{"formula": "Ba4Ir3O10", "sg": "P21/c", "xc": "r²SCAN", "absorptance averaged over the solar spectrum in the opaque limit [%]": 76, "visible light transmission (VLT) through a 10 nm film [%]": 89, "width of the photon-energy range with hyperbolic dispersion [eV]": 0.05, "average interband ε₂ between 800 and 2500 nm": 7.1}